DFT results

| compound | space group | method | result |
|---|---|---|---|
| Cr3Mn7Al16 | R3m | PBE | cell volume V (hexagonal axes, Z = 3) 1081 Å³ |
| CSnZr₆ | R3̄, no. 148 | HSE06 | unit cell volume (hexagonal axes) 503.0 Å³; number of atoms in the cell 24; volume per atom 20.96 Å³ |
| CaPbHf2O6 | P4/mmm | SevenNet-l3i5 (machine-learned potential) | volume of the unit cell (10 atoms) 140.9 Å³ |
| HfNi | Pnma | r2SCAN | cell volume V 128.2 Å³; number of atoms in the cell 8 |